Q: What does r2SCAN+rVV10 give for CdZnSn2As4 (I-4)?
A: The distance to the next valence band is 0.00 eV.